DFT results

HSE06+SOC gives the interface of Cd$_{0.1875}$Zn$_{0.8125}$Se with magnesium sulfide, coherently strained to (001)-oriented GaAs an electron barrier from the first layer into the second of 0.798 eV, a hole barrier from the first layer into the second of 1.669 eV, a calculated first layer's gap of 2.067 eV and a calculated second layer's gap of 4.534 eV.
TM predicts that TaRhIr$_2$ (#123) (lattice fixed to that of TaRhNi$_2$) has a density of states within about 0.2 eV of the Fermi level of 0.324 states/eV per atom and a mean Fermi velocity of 7.038 10⁵ m/s.
r2SCAN+rVV10 predicts that CsCeSnS$_4$ (#11) has a field gradient Vzz (Cs) of 4.84 ×10²¹ V/m², a field gradient's asymmetry (Cs) of 0.39, a quadrupole coupling size (Cs) of 0.402 MHz, a highest NQR line (Cs) of 0.085 MHz, a field gradient Vzz (Sn) of -5.31 ×10²¹ V/m² and a field gradient's asymmetry (Sn) of 0.82.
r2SCAN meta-GGA predicts that ordered Hg$_{0.5}$Zn$_{0.5}$S (#160) has a calculated smallest direct gap of 0.778 eV.
SOGGA predicts that Hf$_3$Cr$_2$In$_3$ (#71) (remark: not the ground state) has a calculated band gap of 0.00 eV.
r2SCAN meta-GGA gives Ti$_2$AgC (#166) a mean Bader charge (Ti) of 1.48 e, a mean Bader charge (Ag) of -0.85 e and a mean Bader charge (C) of -2.10 e.
r2SCAN meta-GGA predicts that CaAg$_2$HfF$_8$ (#47) has a volume of 13.8 Å³ per atom.
r2SCAN with HSE06 band edges predicts that Li$_\text{Ca}$ in calcium scandate (#63) has a transition level above valence band (0/-1) of 0.90 eV and a transition level below conduction band (0/-1) of 3.59 eV.
r2SCAN meta-GGA gives Ti$_5$IrGa$_2$ (#139) a field gradient Vzz (Ga) of -1.03 ×10²¹ V/m², a field gradient's asymmetry (Ga) of 0.01, a quadrupole coupling size (Ga) of 4.26 MHz and a highest NQR line (Ga) of 2.13 MHz.
r2SCAN+rVV10 gives SrCdBiI (#166) a mean Bader basin volume (Sr) of 21.1 Å³, a mean Bader basin volume (Cd) of 25.5 Å³, a mean Bader basin volume (Bi) of 43.8 Å³ and a mean Bader basin volume (I) of 56.5 Å³.
r2SCAN meta-GGA predicts that Na$_2$Sn(C$_2$O$_4$)$_2$ (#15) has a lattice thermal conductivity in its best direction at 300 K by the Boltzmann equation in r2SCAN of 1.07 W/(m K).
HSE06 hybrid DFT gives TiGaSb (#129) a density of states within about 0.4 eV of the Fermi level of 0.629 states/eV per atom.
r2SCAN shifted to the HSE06 gap predicts that sodium scandium tetrafluoride (#144) has an onset of direct absorption at 1 per μm of 8.91 eV, a calculated onset above band gap of 0.07 eV, an onset of direct absorption at 10 per μm of 9.19 eV, a direct absorption at 589 nm of 0.00 per μm and an efficiency of an ideal solar cell 0.5 μm thick by direct absorption of 0.0 %.
r2SCAN meta-GGA predicts that HfZr$_3$N (#221) has a volume of 18.8 Å³ per atom.
r2SCAN+SOC predicts that electrons as charge carriers in GeP$_7$ (#14) (remark: The undoped crystal's own electrons and holes change the coefficient by 10 μV/K or more up to 10¹⁹ per cm³ at 900 K, and the second set's often at heavier doping and lower temperature too. Those values hang on the gap, and on giving electrons and holes the same relaxation time. r2SCAN usually makes a gap too narrow. HSE06 gives these bands a gap of 1.12 eV) has a Seebeck coefficient at 300 K (doping 1e+18 per cm³) of -563 μV/K, a Seebeck coefficient at 300 K (doping 1e+19 per cm³) of -366 μV/K, a Seebeck coefficient at 300 K (doping 1e+20 per cm³) of -178 μV/K and a Seebeck coefficient at 300 K (doping 1e+21 per cm³) of -58 μV/K.
r2SCAN meta-GGA gives Ca2Ge7O16 (P-4b2) a powder d of 0.25 pm/V, a largest d with pump and harmonic polarised alike of 0.34 pm/V and a Miller ratio of 0.020 pm/V.
r2SCAN meta-GGA gives Ta2VCo3 (P63/mmc) a volume of 12.9 Å³ per atom.
r2SCAN+rVV10 gives BaPbOS (#29) an electrons per atom (filled shells, Ba 5p) of 5.9, a band centre from the valence band top (filled shells, Ba 5p) of -11.48 eV, an electrons per atom (filled shells, Pb 6s) of 1.8, a band centre from the valence band top (filled shells, Pb 6s) of -6.56 eV, an electrons per atom (filled shells, Pb 6p) of 1.5 and a band centre from the valence band top (filled shells, Pb 6p) of -2.30 eV.
r2SCAN with HSE06 band edges gives H$_\text{i}$ in ordered MgSn$_{0.5}$Ge$_{0.5}$N$_2$ (#31) (under the most favorable growth conditions for the defect) a formation energy with Fermi level at valence band top (charge +1) of -0.78 eV, a formation energy with Fermi level at valence band top (charge 0) of 1.92 eV and a formation energy with Fermi level at valence band top (charge -1) of 4.73 eV.
MACE-MPA-0 (machine-learned potential) predicts that LaZrCo$_2$Sn$_2$ (#164) has a lowest optical phonon at the zone centre (negative if imaginary) of 107.0 cm⁻¹.
r2SCAN meta-GGA gives Ca$_6$Pd$_5$Cu (#71) a mean Bader basin volume (Ca) of 13.7 Å³, a mean Bader basin volume (Pd) of 30.2 Å³ and a mean Bader basin volume (Cu) of 26.1 Å³.
r2SCAN meta-GGA gives KCu(SO4)2 (C2/m) an electron density of states mass of 13 m_e, an effective density of conduction states at 300 K of 1.1e+21 per cm³, a hole mass of 3.0 m_e, a hole density of states mass of 10 m_e, an effective density of valence states at 300 K of 8.1e+20 per cm³ and a distance to the next valence band of 0.22 eV.
r2SCAN meta-GGA predicts that Cd$_5$OS$_4$ (#119) (300 K) has a cubic forces at classical thermal displacements percent of harmonic of 24, a four phonon percent of heat carrying phonons scattering of 30 and a tunnelling percent of conductivity of 2.
r2SCAN+rVV10 predicts that MgSc$_5$Se$_8$ (#216) has a formation energy of -1.83 eV per atom.